Calculations on LaIr2 (Fd-3m) with r2SCAN yield a rigidity modulus of 68.1 GPa, an E-modulus of 182 GPa, a transverse contraction ratio of 0.34, a mass density of 15.2 g cm⁻³, a bulk modulus of elasticity of 187 GPa and a universal anisotropic index of 0.23. Calculations on erbium aluminum germanide (ErAlGe) (Cmcm) with r2SCAN yield a rigidity modulus of 63.6 GPa, an E-modulus of 155 GPa, a transverse contraction ratio of 0.22, a mass density of 7.51 g cm⁻³, a bulk modulus of elasticity of 91.5 GPa and a universal anisotropic index of 0.32. Calculations on rhenium beryllium boride (Re2BeB2) (P4/mbm) with r2SCAN yield a rigidity modulus of 188 GPa and an E-modulus of 476 GPa. Calculations on calcium manganese rhodium arsenide (CaMnRhAs2) (I-4m2) with r2SCAN yield a rigidity modulus of 25.7 GPa, an E-modulus of 68.9 GPa, a transverse contraction ratio of 0.34, a mass density of 6.17 g cm⁻³, a bulk modulus of elasticity of 67.8 GPa and a universal anisotropic index of 1.1.